Computed values

Tersoff (force field) gives SiGe [Pmma] a volume of the conventional unit cell of 85.10 Å³ and a number of formula units Z of 2.